First-principles data

tetragonal SrS2(112) with a tetragonal Ga2AsP(001) [zincblende (100)] overlayer was studied in r2SCAN+rVV10, where its work of separation equals 0.95 J/m², its shortest distance across equals 2.29 Å and its interface dipole equals 1.36 eV.

Within r2SCAN+rVV10, rutile RuO2(100) with a cubic Laves phase YPt2(110) overlayer is found to have a work of separation of 3.21 J/m², a shortest distance across of 2.04 Å and a contact potential of -2.34 eV.